DFT results

## monoclinic Y2MoCrC3 (Cm)
r²SCAN results
elastic constant (C11): 281 GPa
elastic constant (C12): 102 GPa
elastic constant (C13): 107 GPa
elastic constant (C22): 211 GPa
elastic constant (C23): 91.8 GPa
elastic constant (C33): 280 GPa

## Ca4(CN2)N2 (Pnma)
r²SCAN results
elastic constant (C44): 26.1 GPa
elastic constant (C55): 35.8 GPa
elastic constant (C66): 23.9 GPa

## hexagonal La3RhGa3Sn2 (P-62m)
r²SCAN results
elastic constant (C11): 85.2 GPa
elastic constant (C12): 46.7 GPa
elastic constant (C13): 44.7 GPa
elastic constant (C33): 130 GPa
elastic constant (C44): 54.9 GPa

## monoclinic SrPt4P6 (C2/c)
r²SCAN results
elastic constant (C44): 53.3 GPa
elastic constant (C55): 58.4 GPa
elastic constant (C66): 122 GPa
elastic constant (C15): 3.2 GPa
elastic constant (C25): -1.6 GPa
elastic constant (C35): -7.0 GPa

## triclinic Ba7Rh2Ag2 (P-1)
r²SCAN results
elastic constant (C44): 8.7 GPa
elastic constant (C55): 4.4 GPa
elastic constant (C66): 5.8 GPa
elastic constant (C14): 1.0 GPa
elastic constant (C15): -4.9 GPa
elastic constant (C16): 2.6 GPa

## Sc4Ga3Ge (Pmm2)
r²SCAN results
elastic constant (C44): 48.6 GPa
elastic constant (C55): 48.6 GPa
elastic constant (C66): 91.0 GPa

## tetragonal La3Cu2 (I4/mmm)
r²SCAN results
elastic constant (C11): 70.4 GPa
elastic constant (C12): 31.0 GPa
elastic constant (C13): 27.3 GPa
elastic constant (C33): 59.6 GPa
elastic constant (C44): 23.1 GPa
elastic constant (C66): 17.9 GPa

## monoclinic LaWON2 (P21/c)
r²SCAN results
elastic constant (C11): 347 GPa
elastic constant (C12): 183 GPa
elastic constant (C13): 155 GPa
elastic constant (C22): 409 GPa
elastic constant (C23): 143 GPa
elastic constant (C33): 335 GPa

## orthorhombic KBeP (Pnma)
r²SCAN results
elastic constant (C11): 34.6 GPa
elastic constant (C12): 0.3 GPa
elastic constant (C13): 27.8 GPa
elastic constant (C22): 150 GPa
elastic constant (C23): 7.3 GPa
elastic constant (C33): 40.4 GPa

## α-germanium(II) selenide (Pnma)
r2SCAN+rVV10 results
elastic constant (C11): 48.4 GPa
elastic constant (C12): 9.9 GPa
elastic constant (C13): 8.7 GPa
elastic constant (C22): 92.4 GPa
elastic constant (C23): 36.9 GPa
elastic constant (C33): 38.4 GPa

## trigonal CaTi(PO4)2 (P-3m1)
r²SCAN results
elastic constant (C11): 220 GPa
elastic constant (C12): 127 GPa
elastic constant (C13): 37.8 GPa
elastic constant (C33): 120 GPa
elastic constant (C44): 59.2 GPa
elastic constant (C14): 17.5 GPa

## orthorhombic Cs3PSe4 (Pnma)
r2SCAN+rVV10 results
elastic constant (C11): 25.1 GPa
elastic constant (C12): 12.4 GPa
elastic constant (C13): 12.3 GPa
elastic constant (C22): 24.1 GPa
elastic constant (C23): 12.2 GPa
elastic constant (C33): 28.1 GPa

## La4B4Br5 (C2/m)
r2SCAN+rVV10 results
elastic constant (C46): 6.4 GPa

## 12R-Ba4CeMn3O12
r2SCAN+U results
elastic constant (C11): 206 GPa
elastic constant (C12): 77.2 GPa
elastic constant (C13): 79.7 GPa
elastic constant (C33): 235 GPa
elastic constant (C44): 22.5 GPa
elastic constant (C14): 0.0 GPa

## SrCu (P63/mmc)
r2SCAN+rVV10 results
elastic constant (C11): 55.7 GPa
elastic constant (C12): 23.3 GPa
elastic constant (C13): 13.2 GPa
elastic constant (C33): 35.3 GPa
elastic constant (C44): 6.5 GPa

## monoclinic C8H5F (P21)
r2SCAN+rVV10 results
elastic constant (C44): 6.3 GPa
elastic constant (C55): 1.3 GPa
elastic constant (C66): 4.1 GPa
elastic constant (C15): 0.0 GPa
elastic constant (C25): 0.0 GPa
elastic constant (C35): -0.1 GPa

## monoclinic ordered AgGaTe1.5S0.5 (C2)
r2SCAN+rVV10 results
elastic constant (C44): 21.3 GPa
elastic constant (C55): 14.8 GPa
elastic constant (C66): 27.8 GPa
elastic constant (C15): -9.2 GPa
elastic constant (C25): 1.5 GPa
elastic constant (C35): 2.3 GPa

## monoclinic Fe2Pd8Sn (C2/m)
r²SCAN results
elastic constant (C11): 252 GPa
elastic constant (C12): 149 GPa
elastic constant (C13): 117 GPa
elastic constant (C22): 212 GPa
elastic constant (C23): 143 GPa
elastic constant (C33): 251 GPa

## orthorhombic La6In5Sb (Immm)
r²SCAN results
elastic constant (C44): 31.5 GPa
elastic constant (C55): 16.7 GPa
elastic constant (C66): 34.9 GPa

## monoclinic CaTiSi2O7 (C2)
r²SCAN results
elastic constant (C11): 298 GPa
elastic constant (C12): 99.5 GPa
elastic constant (C13): 120 GPa
elastic constant (C22): 222 GPa
elastic constant (C23): 127 GPa
elastic constant (C33): 257 GPa

## monoclinic C8H8O14P2Sn4 (P21/c)
r2SCAN+rVV10 results
elastic constant (C11): 40.5 GPa
elastic constant (C12): 14.2 GPa
elastic constant (C13): 10.0 GPa
elastic constant (C22): 44.4 GPa
elastic constant (C23): 9.4 GPa
elastic constant (C33): 42.7 GPa

## tetragonal FeNi4Pt4 (I4/mmm)
r²SCAN results
elastic constant (C11): 386 GPa
elastic constant (C12): 129 GPa
elastic constant (C13): 184 GPa
elastic constant (C33): 334 GPa
elastic constant (C44): 134 GPa
elastic constant (C66): 67.0 GPa

## monoclinic Mg4Zn3Ga4 (P2/m)
r²SCAN results
elastic constant (C44): 10.7 GPa
elastic constant (C55): 25.0 GPa
elastic constant (C66): 19.4 GPa
elastic constant (C15): -0.9 GPa
elastic constant (C25): -0.1 GPa
elastic constant (C35): 0.2 GPa

## Sr2Zn3Ga2 (C2/m)
r²SCAN results
elastic constant (C44): 27.0 GPa
elastic constant (C55): 10.5 GPa
elastic constant (C66): 27.7 GPa
elastic constant (C15): -7.2 GPa
elastic constant (C25): 7.8 GPa
elastic constant (C35): -10.1 GPa